First-principles data

## hexagonal Ru3MnSc2 (space group P63/mmc)
DFT-r2SCAN results
quadrupole coupling size (Mn): 31.1 MHz
highest NQR line (Mn): 9.33 MHz
field gradient Vzz (Ru): 3.90 ×10²¹ V/m²
field gradient's asymmetry (Ru): 0.33
quadrupole coupling size (Ru): 43.3 MHz
highest NQR line (Ru): 12.7 MHz

## trigonal AgCoLi2H6 (space group P-3m1)
DFT-r2SCAN results
quadrupole coupling size (H): 0.067 MHz
highest NQR line (H): 0.055 MHz